- Ca3PBr3 [Pm-3m]: r²SCAN+D3(BJ) lowest ω_opt(Γ) (< 0 if imaginary) 43.68 cm^-1, average ε_∞ 4.505, directionally averaged long-wavelength refractive index 2.123, n_e − n_o 0.000
- NbNi3 intermetallic [Pm-3m]: r2SCAN lowest ω_opt(Γ) (< 0 if imaginary) 163.6 cm^-1
- rubidium barium protactinium sulfide RbBaPaS4 [I4mm]: r²SCAN+rVV10 computed E_g^dir (with SOC) 1.50 eV
- SrAg4Ge2 [Cmmm]: r2SCAN average Bader volume of Sr 19.0 Å³, average Bader volume of Ag 19.9 Å³, average Bader volume of Ge 22.0 Å³